Simulation summary

Fm-3m TiC(100) on F-43m GaSb(100) / r2SCAN+rVV10 / shortest interatomic distance across the interface: 1.98 Å / interfacial dipole shift: 0.107 eV
I4/mcm Ta2Ni(110) on Aea2 Si2CN4(100) / r2SCAN+rVV10 / shortest interatomic distance across the interface: 2.06 Å / interfacial dipole shift: -1.07 eV
film of NbP (001) (I41md) on Ga2Te5 (101) (I4/m) / r2SCAN+rVV10 / shortest interatomic distance across the interface: 2.75 Å
film of W (111) (Im-3m) on CaGa4O7 (20-1) (C2/c) / r2SCAN+rVV10 / shortest interatomic distance across the interface: 1.89 Å / interfacial dipole shift: 0.638 eV
film of HoS (100) (Fm-3m) on HfO2 (110) (Fm-3m) / r2SCAN+rVV10 / shortest interatomic distance across the interface: 2.09 Å / interfacial dipole shift: 0.65 eV
film of Mo2GaC (0001) (P63/mmc) on K3As (0001) (P63/mmc) / r2SCAN+rVV10 / shortest interatomic distance across the interface: 2.46 Å / interfacial dipole shift: 2.74 eV
film of Cu15Si4 (100) (I-43d) on YN (100) (Fm-3m) / r2SCAN+rVV10 / shortest interatomic distance across the interface: 1.83 Å / interfacial dipole shift: 1.96 eV
film of SiTe2 (0001) (P-3m1) on ScN (100) (Fm-3m) / r2SCAN+rVV10 / shortest interatomic distance across the interface: 3.18 Å / interfacial dipole shift: 0.89 eV
film of GdNbO4 (010) (C2/c) on C (110) (Fd-3m) / r2SCAN+rVV10 / shortest interatomic distance across the interface: 1.45 Å
film of PtGe (101) (Pnma) on MoS2 (0001) (R3m) / r2SCAN+rVV10 / shortest interatomic distance across the interface: 2.38 Å / interfacial dipole shift: 0.219 eV
film of VN (100) (Fm-3m) on BiOF (001) (P4/nmm) / r2SCAN+rVV10 / shortest interatomic distance across the interface: 2.15 Å
Pnma HfSi(001) on P42/mnm ZnF2(100) / r2SCAN+rVV10 / shortest interatomic distance across the interface: 1.98 Å / interfacial dipole shift: -1.35 eV
film of Nb2Se (001) (C2/m) on La2O3 (0001) (P-3m1) / r2SCAN+rVV10 / shortest interatomic distance across the interface: 2.00 Å / interfacial dipole shift: 0.74 eV
film of FeRh (110) (Pm-3m) on MgBe2N2 (10-11) (P-3m1) / r2SCAN+rVV10 / shortest interatomic distance across the interface: 2.16 Å / interfacial dipole shift: 1.95 eV
film of TaAs (001) (I41md) on PtSi (011) (Pnma) / r2SCAN+rVV10 / shortest interatomic distance across the interface: 2.58 Å
film of NbAu2 (10-10) (P6/mmm) on SrMnO3 (111) (Pm-3m) / r2SCAN+rVV10 / shortest interatomic distance across the interface: 1.95 Å / interfacial dipole shift: 0.21 eV